Computed values

* RaNaBO3 [C2/m]: DFT-r2SCAN electron band mass 0.43 m₀
* Li4TaO5 [I4/m]: DFT-HSE06 calculated VBM–CBM gap 0.00 eV
* VLaO4 [P4/nbm]: DFT-r2SCAN elastic modulus c11 181 GPa, elastic modulus c12 95.8 GPa, elastic modulus c13 105 GPa, elastic modulus c33 207 GPa, elastic modulus c44 71.6 GPa, elastic modulus c66 47.2 GPa
* Sn2Al3CoZr3 [P31m], neutral Co-on-Sn antisite defect, supercell size: 27 atoms, reference: pure elements: r2SCAN+rVV10 formation energy 0.46 eV
* CrAlGaF6 [C2]: r2SCAN+U paramagnetic Curie temperature θp 0.42 K
* Co3La2SrO9 [C2/c]: r2SCAN+U modulus of rigidity (G) 65.4 GPa, elastic modulus (E) 172 GPa, ν 0.32, theoretical density 6.48 g cm⁻³, bulk modulus under hydrostatic loading 156 GPa, universal anisotropy index (5G_V/GR + KV/KR − 6) 0.36
* (001)-oriented Ni8Fe3 surface [C2/m], slab thickness = 8.6 Å: HSE12s (remark: doubtful: the run may have ended in a false, metastable or unconverged electronic or spin state) spin polarisation near the Fermi level 41.85 %, maximum atom-resolved spin moment 3.412 μB
* In–O glass (40 at.% In and 60 at.% O), interstitial Ni atom, mean of the individual site values: DFT-HSE06 (remark: this method missed its lab check; a learned potential made the glass; only 1 of 6 sites gave a value) vertical CTL (+3 → +4) vs. VBM -0.75 eV, energy separation from the vertical +3 → +4 level up to the conduction band edge 2.94 eV, vertical CTL (0 → +1) vs. VBM 1.86 eV, energy separation from the vertical 0 → +1 level up to the conduction band edge 0.35 eV
* TiYNO2 [I212121]: DFT-PBEsol transverse wave speed cT in a polycrystalline solid 4.305 km/s, Debye temperature derived from elastic moduli 636.7 K
* SnAu3Sb [P21/m]: r2SCAN+rVV10 wavelength of the dip in reflectivity 500 nm, reflectance R(λ_dip) 52 %
* Cu2PbNaCl6 [P1]: r2SCAN+U+rVV10 plasma frequency ωp 1.01 eV, vF,rms 2.60 ×10⁵ m/s, electrical resistivity times electron MFP 132 ×10⁻¹⁶ Ω m², lowest Drude plasma frequency 0.56 eV, maximum Drude plasma frequency 1.53 eV, figure of merit ρλ along the optimal transport axis 63.8 ×10⁻¹⁶ Ω m²
* Pt6Ba2SiSb [C2/m]: DFT-r2SCAN CIE 1976 lightness 78, CIE 1976 a* coordinate 0.00, b* value 1, CIELAB chroma C* 1